DFT results

rubidium thallium silver bromide (Rb2TlAgBr6) (space group No. 225) was studied in r2SCAN meta-GGA, where its total spin moment per formula unit equals 0.00 μB.
Within r2SCAN meta-GGA, CuN2I (space group Pmma) is found to have a total spin moment per formula unit of 0.00 μB.